DFT results

BaCaZr$_{2}$O$_{6}$ (Amm2, No. 38) by MACE-MPA-0 (machine-learned potential) => unit cell volume 301.8 Å³, number of formula units Z 2
CaCu$_{2}$S$_{2}$ (P$\bar{3}$m1, No. 164) by r²SCAN+rVV10 => unit cell volume 84.35 Å³, number of atoms in the cell 5